Computed values

Q: What does r²SCAN+rVV10 give for MnTbO₃ (Pnma, No. 62)?
A: The conventional cell volume is 224.4 Å³ and the number of formula units Z is 4.

Task: estimate the DFT (r2SCAN) result for In₃As₂Sb (I-4m2, No. 119).
Answer: unit cell volume (Z = 2) 365.9 Å³ and volume per atom 30.49 Å³

Task: estimate the RPBE result for ZnMgSSe (R3m, No. 160).
Answer: cell volume (hexagonal axes, 12 atoms) 293.0 Å³ and volume per atom 24.42 Å³

Q: What does DFT (r2SCAN) give for NiV₅Nb₃ (Imm2, No. 44)?
A: The volume of the conventional unit cell (Z = 2) is 262.5 Å³.

Task: estimate the DFT-LDA result for GaAuTe₂ (P-3m1, No. 164).
Answer: cell volume V 94.21 Å³ and number of formula units Z 1

Q: What does DFT (r2SCAN) give for SnSi₃Ge₆ (Cm, No. 8)?
A: The unit cell volume is 460.3 Å³ and the number of formula units Z is 2.

Task: estimate the PET-OMat-S (machine-learned potential) result for Al6Se7 (P21/m).
Answer: unit cell volume 564.3 Å³ and number of atoms in the cell 26

Task: estimate the SevenNet-l3i5 (machine-learned potential) result for Li₄GeS₃O (Cmc2₁, No. 36).
Answer: cell volume V (36 atoms) 601.7 Å³ and volume per atom 16.71 Å³

Task: estimate the DFT (PBE) result for PbCsClI₂ (P4/mmm, No. 123).
Answer: cell volume 236.6 Å³ and number of atoms in the cell 5

Q: What does DFT (PBEsol) give for Ni₂HfB₂ (I4/mmm, No. 139)?
A: The unit cell volume (Z = 2) is 99.86 Å³.

Task: estimate the DFT-LDA result for SnIn₄S₄ (Pa-3, No. 205).
Answer: unit cell volume (Z = 8) 1832 Å³

Q: What does r²SCAN+U give for CrCuO₂ (Pnma, No. 62)?
A: The unit cell volume (Z = 4) is 165.1 Å³.

Q: What does r²SCAN+D3(BJ) give for Hg₂Br₃I (Pmm2, No. 25)?
A: The cell volume (6 atoms) is 209.1 Å³.

Q: What does DFT (PBEsol) give for LiLaS2 (R3m)?
A: The unit cell volume (hexagonal axes) is 284.3 Å³, the number of formula units Z is 3 and the volume per atom is 23.69 Å³.

Task: estimate the PET-OMAD-S (machine-learned potential) result for ZrHfC₂ (C2/m, No. 12).
Answer: cell volume V (16 atoms) 199.8 Å³ and volume per atom 12.49 Å³

Task: estimate the SevenNet-l3i5 (machine-learned potential) result for MgNa₄Te₂Cl₂ (I4/mmm, No. 139).
Answer: volume of the conventional unit cell 467.7 Å³ and number of atoms in the cell 18

Q: What does r²SCAN-L give for LuBa₂PO₆ (Fm-3m, No. 225)?
A: The volume of the unit cell (Z = 4) is 507.6 Å³.

Q: What does hybrid DFT (HSE06) give for Pd₅Os₄ (I4/mmm, No. 139)?
A: The unit cell volume (Z = 2) is 258.7 Å³.

Task: estimate the r²SCAN+rVV10 result for TiMoCo2Ge2 (P-42c).
Answer: cell volume (24 atoms) 345.1 Å³

Q: What does DFT (r2SCAN) give for PdV2S4 (P-1)?
A: The conventional cell volume is 121.2 Å³ and the number of atoms in the cell is 7.

Task: estimate the MACE-MPA-0+D3(BJ) (machine-learned potential) result for SnHfSe₂S₂ (Cm, No. 8).
Answer: unit cell volume (24 atoms) 562.7 Å³

Task: estimate the r²SCAN+rVV10 result for LaSc3O6 (R3).
Answer: conventional cell volume (hexagonal axes, Z = 3) 377.8 Å³ and volume per atom 12.59 Å³

Task: estimate the OFR2 result for Cu₂YAl (Fm-3m, No. 225).
Answer: volume of the conventional unit cell 260.2 Å³ and number of formula units Z 4

Q: What does DFT (r2SCAN) give for Pd₅LaSi (P4/mmm, No. 123)?
A: The volume of the conventional unit cell (Z = 1) is 120.1 Å³ and the volume per atom is 17.16 Å³.